Q: What does HSE06 give for Li2MgTc2O6 (P2_1)?
A: The calculated minimum direct energy gap is 3.20 eV.